Calculated properties

[r2SCAN] rhombohedral Yb₄Ra₃O₉ (R32, #155): NV (300 K) = 7.7e+19 per cm³, energy separation to the next valence band of the same spin = 0.04 eV, energy spacing ΔE between the α- and β-spin valence-band tops = 0.53 eV
[r2SCAN] tetragonal V₂GdPmO₈ (I4̄m2, #119): NV (300 K) = 4.6e+20 per cm³, energy separation to the next valence band of the same spin = 0.00 eV, energy spacing ΔE between the α- and β-spin valence-band tops = 0.01 eV
[r2SCAN+U] hexagonal Cr₃Mg₂O₈ (P6₃mc, #186): NV (300 K) = 5.4e+20 per cm³, energy separation to the next valence band of the same spin = 0.00 eV, energy spacing ΔE between the α- and β-spin valence-band tops = 1.07 eV
[r2SCAN] rhombohedral RuMgLa₂O₆ (R3̄, #148): NV (300 K) = 5.1e+20 per cm³, energy separation to the next valence band of the same spin = 2.09 eV, energy spacing ΔE between the α- and β-spin valence-band tops = 0.47 eV
[r2SCAN+U] triclinic Fe₄Mn₅O₁₂ (P1̄, #2): NV (300 K) = 2.5e+20 per cm³, energy separation to the next valence band of the same spin = 0.01 eV, energy spacing ΔE between the α- and β-spin valence-band tops = 0.85 eV
[r2SCAN+U] tetragonal CrGaAsO₆ (P4₂nm, #102): NV (300 K) = 7.9e+19 per cm³, energy separation to the next valence band of the same spin = 0.00 eV, energy spacing ΔE between the α- and β-spin valence-band tops = 0.24 eV
[r2SCAN] trigonal Np₂CrBa₃O₉ (P3̄m1, #164): NV (300 K) = 1.7e+20 per cm³, energy separation to the next valence band of the same spin = 0.04 eV, energy spacing ΔE between the α- and β-spin valence-band tops = 0.76 eV
[r2SCAN] orthorhombic VBa₂Se₃F₂ (Pnma, #62): NV (300 K) = 6e+20 per cm³, energy separation to the next valence band of the same spin = 0.00 eV, energy spacing ΔE between the α- and β-spin valence-band tops = 0.84 eV